{"formula": "P-4m2 InGaP2(112) [zincblende (110)] on P-4m2 Ga2AsP(112) [zincblende (110)], fit 2", "xc": "HSE06", "remark": "not checked against measurements", "valence band step from the substrate to the film [eV]": -0.15, "conduction band step from the substrate to the film [eV]": -0.12}
{"formula": "cubic Cu3TaS4(110)/cubic TiPtSn(110) heterojunction", "xc": "r2SCAN+rVV10 with HSE06 band edges", "valence band step from the substrate to the film [eV]": -1.14, "conduction band step from the substrate to the film [eV]": 0.50}
{"formula": "tetragonal ThOS(001)/monoclinic HfSe3(001) heterojunction", "xc": "r2SCAN+rVV10 with HSE06 band edges", "valence band step from the substrate to the film [eV]": -0.85, "conduction band step from the substrate to the film [eV]": 0.17}
{"formula": "cubic YNiSb(110)/tetragonal HfSiO4(101) heterojunction", "xc": "r2SCAN+rVV10 with HSE06 band edges", "valence band step from the substrate to the film [eV]": 4.51, "conduction band step from the substrate to the film [eV]": -2.38}
{"formula": "tetragonal Ga2AsP(112) [zincblende (110)]/rhombohedral KErTe2(10-14) heterojunction", "xc": "r2SCAN+rVV10 with HSE06 band edges", "remark": "4f levels left out", "valence band step from the substrate to the film [eV]": -0.0127, "conduction band step from the substrate to the film [eV]": 0.101}
{"formula": "tetragonal ZrO2(101)/rhombohedral MoS2(0001) heterojunction", "xc": "r2SCAN+rVV10 with HSE06 band edges", "valence band step from the substrate to the film [eV]": -2.44, "conduction band step from the substrate to the film [eV]": 1.84}
{"formula": "P42/mnm FeGa3(001) on I4/mmm Rb2HgO2(001)", "xc": "r2SCAN+rVV10 with HSE06 band edges", "valence band step from the substrate to the film [eV]": 2.59, "conduction band step from the substrate to the film [eV]": 0.12}
{"formula": "monoclinic HfSe3(001)/orthorhombic Si2N2O(110) heterojunction", "xc": "r2SCAN+rVV10 with HSE06 band edges", "valence band step from the substrate to the film [eV]": 1.43, "conduction band step from the substrate to the film [eV]": -4.39}
{"formula": "tetragonal CaCrO4(100)/cubic Ge(111) heterojunction", "xc": "r2SCAN+rVV10 with HSE06 band edges", "valence band step from the substrate to the film [eV]": -3.39, "conduction band step from the substrate to the film [eV]": -0.506}
{"formula": "tetragonal Bi2OS2(001)/cubic InSb(110) heterojunction", "xc": "r2SCAN+rVV10 with HSE06 band edges", "valence band step from the substrate to the film [eV]": -0.835}
{"formula": "R3m BaTiO3(11-20) on Fm-3m HfO2(110), fit 2", "xc": "r2SCAN+rVV10 with HSE06 band edges", "valence band step from the substrate to the film [eV]": -0.477, "conduction band step from the substrate to the film [eV]": -2.24}
{"formula": "cubic C(111)/hexagonal SrAgP(0001) heterojunction", "xc": "r2SCAN+rVV10 with HSE06 band edges", "valence band step from the substrate to the film [eV]": -1.65, "conduction band step from the substrate to the film [eV]": 2.71}
{"formula": "cubic CdSe(110)/cubic TmN(100) heterojunction", "xc": "r2SCAN+rVV10 with HSE06 band edges", "remark": "4f levels left out", "valence band step from the substrate to the film [eV]": -0.863, "conduction band step from the substrate to the film [eV]": -0.408}
{"formula": "orthorhombic LaScO3(100)/orthorhombic LaInO3(100) heterojunction", "xc": "r2SCAN+rVV10 with HSE06 band edges", "valence band step from the substrate to the film [eV]": -0.195, "conduction band step from the substrate to the film [eV]": 1.29}
{"formula": "trigonal HfS2(0001)/cubic Li2AgSb(110) heterojunction", "xc": "r2SCAN+rVV10 with HSE06 band edges", "valence band step from the substrate to the film [eV]": -1.97, "conduction band step from the substrate to the film [eV]": -0.79}
{"formula": "trigonal CaMg2As2(0001)/orthorhombic BaZnOS(001) heterojunction", "xc": "r2SCAN+rVV10 with HSE06 band edges", "valence band step from the substrate to the film [eV]": 0.240, "conduction band step from the substrate to the film [eV]": -1.30}
{"formula": "tetragonal HfSiO4(110)/monoclinic PrNbO4(010) heterojunction", "xc": "r2SCAN+rVV10 with HSE06 band edges", "remark": "4f levels left out", "valence band step from the substrate to the film [eV]": -0.123, "conduction band step from the substrate to the film [eV]": 1.93}
{"formula": "cubic ZnTe(110)/cubic GaSb(110) heterojunction", "xc": "r2SCAN+rVV10 with dielectric-dependent hybrid r2SCAN band edges", "valence band step from the substrate to the film [eV]": -0.88, "experimental value": "the interface of GaSb with ZnTe: valence band offset 0.34 eV (in size, crystalline ZnTe on GaSb(110), photoemission)"}
{"formula": "Fd-3m Ge(100) on I-42d ZnSiAs2(100), fit 3", "xc": "HSE06", "remark": "this method missed its lab check", "valence band step from the substrate to the film [eV]": 0.88, "conduction band step from the substrate to the film [eV]": -0.10}
{"formula": "monoclinic CaGa4O7(100)/TiO2(101) [P4_2/mnm] heterojunction", "xc": "r2SCAN+rVV10 with HSE06 band edges", "valence band step from the substrate to the film [eV]": -0.921, "conduction band step from the substrate to the film [eV]": 0.189}
{"formula": "orthorhombic P(010)/cubic GaAs(110) heterojunction", "xc": "r2SCAN+rVV10 with HSE06 band edges", "valence band step from the substrate to the film [eV]": 0.57, "conduction band step from the substrate to the film [eV]": -0.35}
{"formula": "tetragonal LiOH(001)/cubic InP(110) heterojunction", "xc": "r2SCAN+rVV10 with HSE06 band edges", "valence band step from the substrate to the film [eV]": -1.04, "conduction band step from the substrate to the film [eV]": 3.77}
{"formula": "orthorhombic Sr2Nb2O7(010)/cubic BeS(110) heterojunction", "xc": "r2SCAN+rVV10 with HSE06 band edges", "valence band step from the substrate to the film [eV]": -1.27, "conduction band step from the substrate to the film [eV]": -1.30}
{"formula": "cubic NaI(100)/cubic SrSe(100) heterojunction", "xc": "r2SCAN+rVV10 with HSE06 band edges", "valence band step from the substrate to the film [eV]": -0.873, "conduction band step from the substrate to the film [eV]": 0.656}